First-principles data

When NiHf₂O₆ in No. 150 is calculated with PET-MAD, harmonic, on a structure that the potential relaxed and DFT didn't, the first phononic band gap edge ratio from a machine-learned interatomic potential (upper/lower, 1 when there is no gap) is 1.07, the ZPE (MLIP) is 70.6 meV/atom and the vibrational entropy at 298 K from a machine-learning potential is 164.7 J/(mol K).
We ran PET-OMat, harmonic, on a structure that the potential relaxed and DFT didn't on Sr₂ZnCoO₄ in No. 152 and found that its first phononic band gap edge ratio from a machine-learned interatomic potential (upper/lower, 1 when there is no gap) is 1.24, its ZPE (MLIP) is 46.3 meV/atom and its vibrational entropy at 298 K from a machine-learning potential is 225.6 J/(mol K).
When TaW₂B₄ in No. 71 is calculated with a learned potential, harmonic, on a structure that the potential relaxed and DFT didn't, the first phononic band gap edge ratio from a machine-learned interatomic potential (upper/lower, 1 when there is no gap) is 2.23, the ZPE (MLIP) is 75.1 meV/atom and the vibrational entropy at 298 K from a machine-learning potential is 129.5 J/(mol K).
We ran a learned potential, harmonic, on a structure that the potential relaxed and DFT didn't on NaTlSb₂TeS₃ in No. 2 and found that its first phononic band gap edge ratio from a machine-learned interatomic potential (upper/lower, 1 when there is no gap) is 1.35, its ZPE (MLIP) is 24.7 meV/atom and its vibrational entropy at 298 K from a machine-learning potential is 338.4 J/(mol K).
We ran PET-MAD, harmonic, on a structure that the potential relaxed and DFT didn't on Ta₂RhZn in No. 129 and found that its first phononic band gap edge ratio from a machine-learned interatomic potential (upper/lower, 1 when there is no gap) is 1, its ZPE (MLIP) is 25.2 meV/atom and its vibrational entropy at 298 K from a machine-learning potential is 149.6 J/(mol K).
When BaMgZnS3 in Pmn21 is calculated with a learned potential, harmonic, on a structure that the potential relaxed and DFT didn't, the first phononic band gap edge ratio from a machine-learned interatomic potential (upper/lower, 1 when there is no gap) is 1, the ZPE (MLIP) is 36.2 meV/atom and the vibrational entropy at 298 K from a machine-learning potential is 192.6 J/(mol K).
When In2AlO4 in R-3m is calculated with PET-MAD, harmonic, on a structure that the potential relaxed and DFT didn't, the first phononic band gap edge ratio from a machine-learned interatomic potential (upper/lower, 1 when there is no gap) is 1, the ZPE (MLIP) is 68.8 meV/atom and the vibrational entropy at 298 K from a machine-learning potential is 131.6 J/(mol K).
When CaB2O4 in P63 is calculated with a learned potential, harmonic, on a structure that the potential relaxed and DFT didn't, the first phononic band gap edge ratio from a machine-learned interatomic potential (upper/lower, 1 when there is no gap) is 1.02, the ZPE (MLIP) is 112.5 meV/atom and the vibrational entropy at 298 K from a machine-learning potential is 77.7 J/(mol K). When CaB2O4 (Pbcn) is measured, the standard entropy is 104.85 J/(mol K) (single crystal, 298 K).
When SiO₂ in No. 206 is calculated with a learned potential, harmonic, on a structure that the potential relaxed and DFT didn't, the first phononic band gap edge ratio from a machine-learned interatomic potential (upper/lower, 1 when there is no gap) is 1.08, the ZPE (MLIP) is 106.9 meV/atom and the vibrational entropy at 298 K from a machine-learning potential is 41.1 J/(mol K). As measured, SiO2 (alpha quartz, P3121) has a standard entropy of 41.84 J/(mol K).
We ran a learned potential, harmonic, on a structure that the potential relaxed and DFT didn't on Nb₅B₃ in No. 38 and found that its first phononic band gap edge ratio from a machine-learned interatomic potential (upper/lower, 1 when there is no gap) is 1.52, its ZPE (MLIP) is 62.1 meV/atom and its vibrational entropy at 298 K from a machine-learning potential is 151.2 J/(mol K).
When KH2S3 in P1 is calculated with a learned potential, harmonic, on a structure that the potential relaxed and DFT didn't, the first phononic band gap edge ratio from a machine-learned interatomic potential (upper/lower, 1 when there is no gap) is 1.05, the ZPE (MLIP) is 96.3 meV/atom and the vibrational entropy at 298 K from a machine-learning potential is 177.6 J/(mol K).
When V₂Mo₂C₃ in No. 12 is calculated with a learned potential, harmonic, on a structure that the potential relaxed and DFT didn't, the first phononic band gap edge ratio from a machine-learned interatomic potential (upper/lower, 1 when there is no gap) is 1.81, the ZPE (MLIP) is 76.0 meV/atom and the vibrational entropy at 298 K from a machine-learning potential is 114.8 J/(mol K).
We ran PET-OMat, harmonic, on a structure that the potential relaxed and DFT didn't on V2NiCu in P21/m and found that its first phononic band gap edge ratio from a machine-learned interatomic potential (upper/lower, 1 when there is no gap) is 1, its ZPE (MLIP) is 36.2 meV/atom and its vibrational entropy at 298 K from a machine-learning potential is 115.6 J/(mol K).
We ran a learned potential, harmonic, on a structure that the potential relaxed and DFT didn't on Na₁₁AgAl₄F₂₄ in No. 146 and found that its first phononic band gap edge ratio from a machine-learned interatomic potential (upper/lower, 1 when there is no gap) is 1.04, its ZPE (MLIP) is 53.7 meV/atom and its vibrational entropy at 298 K from a machine-learning potential is 952 J/(mol K).
We ran a learned potential, harmonic, on a structure that the potential relaxed and DFT didn't on Mg8FeAl15O32 in R-3m and found that its first phononic band gap edge ratio from a machine-learned interatomic potential (upper/lower, 1 when there is no gap) is 1, its ZPE (MLIP) is 88.4 meV/atom and its vibrational entropy at 298 K from a machine-learning potential is 633 J/(mol K).
We ran a learned potential, harmonic, on a structure that the potential relaxed and DFT didn't on WB₆O₁₂ in No. 148 and found that its first phononic band gap edge ratio from a machine-learned interatomic potential (upper/lower, 1 when there is no gap) is 1.15, its ZPE (MLIP) is 120.0 meV/atom and its vibrational entropy at 298 K from a machine-learning potential is 253 J/(mol K).